Computed values

BaIr₂Ga₂B (space group P4/mmm) was studied in r2SCAN, where its per-atom electron population of the occupied Ga(4p) states equals 2.3, its centroid of the occupied Ga 4p PDOS (E_F = 0) equals -3.60 eV, its per-atom electron population of the occupied B(2p) states equals 2.4 and its centroid of the occupied B 2p PDOS (E_F = 0) equals -5.41 eV.
Within r2SCAN, Mg₃Ru₂PtSn₃ (space group P-62m) is found to have a per-atom electron population of the occupied Ru(4d) states of 7.8, a centroid of the occupied Ru 4d PDOS (E_F = 0) of -1.88 eV, a per-atom electron population of the occupied Pt(5d) states of 9.4, a centroid of the occupied Pt 5d PDOS (E_F = 0) of -3.61 eV, a per-atom electron population of the occupied Sn(5s) states of 1.5 and a centroid of the occupied Sn 5s PDOS (E_F = 0) of -7.92 eV.
Within r2SCAN, La3IrIn3Sn2 (space group P-62m) is found to have a per-atom electron population of the occupied La(5d) states of 2.2, a centroid of the occupied La 5d PDOS (E_F = 0) of -2.32 eV, a per-atom electron population of the occupied La(4f) states of 0.2, a centroid of the occupied La 4f PDOS (E_F = 0) of -1.85 eV, a per-atom electron population of the occupied Ir(5d) states of 8.0 and a centroid of the occupied Ir 5d PDOS (E_F = 0) of -2.60 eV.
Within r2SCAN, Ti₂FeNiSb₂ (space group R3m) is found to have a per-atom electron population of the occupied Ti(3d) states of 2.9, a VBM-referenced center of mass of the occupied Ti 3d partial DOS of -1.59 eV, a per-atom electron population of the occupied Fe(3d) states of 7.2, a VBM-referenced center of mass of the occupied Fe 3d partial DOS of -1.10 eV, a per-atom electron population of the occupied Ni(3d) states of 8.9 and a VBM-referenced center of mass of the occupied Ni 3d partial DOS of -2.31 eV.
Within r2SCAN, BaRuRhAs2 (space group I-4m2) is found to have a per-atom electron population of the occupied Ba(5p) states of 6.0, a centroid of the occupied Ba 5p PDOS (E_F = 0) of -14.39 eV, a per-atom electron population of the occupied Ru(4d) states of 7.4, a centroid of the occupied Ru 4d PDOS (E_F = 0) of -2.80 eV, a per-atom electron population of the occupied Rh(4d) states of 8.3 and a centroid of the occupied Rh 4d PDOS (E_F = 0) of -3.26 eV.
VRh₃Pt₂ (space group Cmmm) was studied in r2SCAN, where its per-atom electron population of the occupied V(3d) states equals 3.7, its centroid of the occupied V 3d PDOS (E_F = 0) equals -2.55 eV, its per-atom electron population of the occupied Rh(4d) states equals 8.2, its centroid of the occupied Rh 4d PDOS (E_F = 0) equals -2.96 eV, its per-atom electron population of the occupied Pt(5d) states equals 8.9 and its centroid of the occupied Pt 5d PDOS (E_F = 0) equals -3.73 eV.
Sr₂GaTeSe₅ (space group Cmc2₁) was studied in r²SCAN+rVV10, where its per-atom electron population of the occupied Se(4p) states equals 4.8 and its centroid of the occupied Se 4p PDOS (E_F = 0) equals -3.26 eV.
Sc₂Ni₄Pd₂B (space group P4/mmm) was studied in r2SCAN, where its per-atom electron population of the occupied B(2p) states equals 2.9 and its centroid of the occupied B 2p PDOS (E_F = 0) equals -4.90 eV.
Within r2SCAN, Rh₄GaSi₃ (space group R3) is found to have a per-atom electron population of the occupied Si(3p) states of 2.6 and a centroid of the occupied Si 3p PDOS (E_F = 0) of -4.81 eV.
C₁₆H₁₁N₃ (space group P-1) was studied in r²SCAN+rVV10, where its per-atom electron population of the occupied C(2p) states equals 2.8, its VBM-referenced center of mass of the occupied C 2p partial DOS equals -5.33 eV, its per-atom electron population of the occupied H(1s) states equals 0.7, its VBM-referenced center of mass of the occupied H 1s partial DOS equals -6.50 eV, its per-atom electron population of the occupied N(2p) states equals 3.3 and its VBM-referenced center of mass of the occupied N 2p partial DOS equals -5.04 eV.
Within r2SCAN, Sc₂Ga₉Al (space group P4/mmm) is found to have a per-atom electron population of the occupied Al(3p) states of 1.7 and a centroid of the occupied Al 3p PDOS (E_F = 0) of -5.38 eV.
Within r2SCAN, La₃Pt₂Au₃ (space group Cmcm) is found to have a per-atom electron population of the occupied La(5d) states of 2.1, a centroid of the occupied La 5d PDOS (E_F = 0) of -2.83 eV, a per-atom electron population of the occupied La(4f) states of 0.2, a centroid of the occupied La 4f PDOS (E_F = 0) of -2.56 eV, a per-atom electron population of the occupied Pt(5d) states of 9.0 and a centroid of the occupied Pt 5d PDOS (E_F = 0) of -3.09 eV.
NbPd₂Cu₂ (space group C2/m) was studied in r2SCAN, where its per-atom electron population of the occupied Nb(4d) states equals 4.3, its centroid of the occupied Nb 4d PDOS (E_F = 0) equals -2.90 eV, its per-atom electron population of the occupied Pd(4d) states equals 9.2, its centroid of the occupied Pd 4d PDOS (E_F = 0) equals -3.57 eV, its per-atom electron population of the occupied Cu(3d) states equals 9.7 and its centroid of the occupied Cu 3d PDOS (E_F = 0) equals -3.02 eV.
Within r²SCAN+rVV10, Fr₃Rb₂Br₅ (space group C2/m) is found to have a per-atom electron population of the occupied Rb(4p) states of 6.0, a VBM-referenced center of mass of the occupied Rb 4p partial DOS of -8.77 eV, a per-atom electron population of the occupied Br(4p) states of 5.8 and a VBM-referenced center of mass of the occupied Br 4p partial DOS of -0.31 eV.
Within r2SCAN, YPd₄Sn₆ (space group I-42m) is found to have a per-atom electron population of the occupied Sn(5p) states of 2.6 and a centroid of the occupied Sn 5p PDOS (E_F = 0) of -3.30 eV.
Within r2SCAN, Eu₂PdSi₃ (space group P6/mmm) is found to have a per-atom electron population of the occupied Eu(5d) states of 1.7, a centroid of the occupied Eu 5d PDOS (E_F = 0) of -2.96 eV, a per-atom electron population of the occupied Eu(4f) states of 6.8, a centroid of the occupied Eu 4f PDOS (E_F = 0) of -0.29 eV, a per-atom electron population of the occupied Pd(4d) states of 9.3 and a centroid of the occupied Pd 4d PDOS (E_F = 0) of -3.49 eV.
Within r2SCAN, LaY3Ga2 (space group Pmc21) is found to have a per-atom electron population of the occupied Ga(4s) states of 1.2, a centroid of the occupied Ga 4s PDOS (E_F = 0) of -6.04 eV, a per-atom electron population of the occupied Ga(4p) states of 2.6 and a centroid of the occupied Ga 4p PDOS (E_F = 0) of -1.39 eV.
Sc₄CoGa₃ (space group P4/mmm) was studied in r2SCAN, where its per-atom electron population of the occupied Sc(3d) states equals 1.9, its centroid of the occupied Sc 3d PDOS (E_F = 0) equals -1.87 eV, its per-atom electron population of the occupied Co(3d) states equals 7.8, its centroid of the occupied Co 3d PDOS (E_F = 0) equals -2.17 eV, its per-atom electron population of the occupied Ga(4s) states equals 1.2 and its centroid of the occupied Ga 4s PDOS (E_F = 0) equals -6.64 eV.
Ca₂Pt₂In (space group C2/c) was studied in r2SCAN, where its per-atom electron population of the occupied Pt(5d) states equals 9.3, its centroid of the occupied Pt 5d PDOS (E_F = 0) equals -3.15 eV, its per-atom electron population of the occupied In(5s) states equals 1.5, its centroid of the occupied In 5s PDOS (E_F = 0) equals -5.78 eV, its per-atom electron population of the occupied In(5p) states equals 2.6 and its centroid of the occupied In 5p PDOS (E_F = 0) equals -2.63 eV.
Within r²SCAN+U+rVV10, Mn₂(TeO₃)Br₂ (space group P2₁/m) is found to have a per-atom electron population of the occupied Mn(3d) states of 5.2, a VBM-referenced center of mass of the occupied Mn 3d partial DOS of -2.92 eV, a per-atom electron population of the occupied O(2p) states of 5.1, a VBM-referenced center of mass of the occupied O 2p partial DOS of -3.75 eV, a per-atom electron population of the occupied Te(5s) states of 1.4 and a VBM-referenced center of mass of the occupied Te 5s partial DOS of -9.01 eV.
ScTeI (space group Pmmn) was studied in r²SCAN+rVV10, where its per-atom electron population of the occupied Sc(3d) states equals 1.7, its per-atom electron population of the occupied Te(5s) states equals 1.8, its VBM-referenced center of mass of the occupied Te 5s partial DOS equals -10.73 eV, its per-atom electron population of the occupied Te(5p) states equals 4.6, its VBM-referenced center of mass of the occupied Te 5p partial DOS equals -2.28 eV and its per-atom electron population of the occupied I(5p) states equals 5.3.
NiZrS2 (space group Pnma) was studied in r2SCAN, where its per-atom electron population of the occupied Ni(3d) states equals 8.9, its centroid of the occupied Ni 3d PDOS (E_F = 0) equals -2.10 eV, its per-atom electron population of the occupied Zr(4d) states equals 2.9, its per-atom electron population of the occupied S(3p) states equals 4.6 and its centroid of the occupied S 3p PDOS (E_F = 0) equals -4.97 eV.
Within r2SCAN, Cs2H6TeO6Cl2 (space group P21/c) is found to have a per-atom electron population of the occupied Cs(5p) states of 6.0, a VBM-referenced center of mass of the occupied Cs 5p partial DOS of -5.61 eV, a per-atom electron population of the occupied H(1s) states of 0.3, a VBM-referenced center of mass of the occupied H 1s partial DOS of -5.74 eV, a per-atom electron population of the occupied Te(5s) states of 0.8 and a VBM-referenced center of mass of the occupied Te 5s partial DOS of -10.45 eV.
Within r2SCAN, Mg₂Co (space group Fddd) is found to have a per-atom electron population of the occupied Co(3d) states of 8.1 and a centroid of the occupied Co 3d PDOS (E_F = 0) of -1.68 eV.
C7H4N3OTl (space group P21/c) was studied in r²SCAN+rVV10, where its per-atom electron population of the occupied Tl(6s) states equals 1.8, its VBM-referenced center of mass of the occupied Tl 6s partial DOS equals -3.28 eV, its per-atom electron population of the occupied Tl(6p) states equals 0.6, its VBM-referenced center of mass of the occupied Tl 6p partial DOS equals -3.53 eV, its per-atom electron population of the occupied C(2p) states equals 2.6 and its VBM-referenced center of mass of the occupied C 2p partial DOS equals -5.30 eV.
HfZr2Ir3 (space group Immm) was studied in r2SCAN, where its per-atom electron population of the occupied Hf(5d) states equals 3.0, its centroid of the occupied Hf 5d PDOS (E_F = 0) equals -3.53 eV, its per-atom electron population of the occupied Zr(4d) states equals 2.9, its centroid of the occupied Zr 4d PDOS (E_F = 0) equals -2.69 eV, its per-atom electron population of the occupied Ir(5d) states equals 8.0 and its centroid of the occupied Ir 5d PDOS (E_F = 0) equals -3.15 eV.
Within r2SCAN, Pt₃Si₄ (space group C2/m) is found to have a per-atom electron population of the occupied Pt(5d) states of 8.9, a centroid of the occupied Pt 5d PDOS (E_F = 0) of -4.93 eV, a per-atom electron population of the occupied Si(3p) states of 2.7 and a centroid of the occupied Si 3p PDOS (E_F = 0) of -4.71 eV.
AgFe(SeO3)2 (space group Pna21) was studied in r²SCAN+U, where its per-atom electron population of the occupied O(2p) states equals 5.0 and its VBM-referenced center of mass of the occupied O 2p partial DOS equals -3.36 eV.
LaCe₂AcN₄ (space group P2/m) was studied in r2SCAN, where its per-atom electron population of the occupied La(5d) states equals 1.5, its centroid of the occupied La 5d PDOS (E_F = 0) equals -2.41 eV, its per-atom electron population of the occupied La(4f) states equals 0.2, its centroid of the occupied La 4f PDOS (E_F = 0) equals -2.29 eV, its per-atom electron population of the occupied Ce(5d) states equals 1.6 and its centroid of the occupied Ce 5d PDOS (E_F = 0) equals -2.68 eV.
PdAu5Zn4 (space group P4/mmm) was studied in r2SCAN, where its per-atom electron population of the occupied Pd(4d) states equals 9.5, its centroid of the occupied Pd 4d PDOS (E_F = 0) equals -2.31 eV, its per-atom electron population of the occupied Au(5d) states equals 9.8, its centroid of the occupied Au 5d PDOS (E_F = 0) equals -4.97 eV, its per-atom electron population of the occupied Zn(3d) states equals 10 and its centroid of the occupied Zn 3d PDOS (E_F = 0) equals -7.89 eV.
Within r²SCAN+rVV10, Rb₂TaBr₄F₂ (space group C2/m) is found to have a per-atom electron population of the occupied Rb(4p) states of 6.0, a VBM-referenced center of mass of the occupied Rb 4p partial DOS of -11.26 eV, a per-atom electron population of the occupied Ta(5d) states of 2.9, a VBM-referenced center of mass of the occupied Ta 5d partial DOS of -4.25 eV, a per-atom electron population of the occupied Br(4p) states of 5.5 and a VBM-referenced center of mass of the occupied Br 4p partial DOS of -3.49 eV.
Within r²SCAN+rVV10, BiN₂F₃ (space group P2₁/m) is found to have a per-atom electron population of the occupied Bi(6s) states of 1.8, a VBM-referenced center of mass of the occupied Bi 6s partial DOS of -6.71 eV, a per-atom electron population of the occupied Bi(6p) states of 1.0, a VBM-referenced center of mass of the occupied Bi 6p partial DOS of -3.34 eV, a per-atom electron population of the occupied N(2p) states of 3.0 and a VBM-referenced center of mass of the occupied N 2p partial DOS of -4.07 eV.